{"compound": "Ta2HgC", "space_group": "P-3m1", "method": "DFT (r2SCAN)", "total magnetic moment [μB/formula unit]": 0.00}
{"compound": "Ba7Ti6O19", "space_group": "C2/m", "method": "DFT (r2SCAN)", "net moment per formula unit [μB]": 0.00}
{"compound": "KBiP2S6", "space_group": "Pc", "method": "r2SCAN+rVV10", "net moment [μB/formula unit]": 0.00}
{"compound": "Fe5CoRh2", "space_group": "I4/mmm", "method": "hybrid DFT (HSE06)", "magnetic moment per formula unit [μB]": 19.05}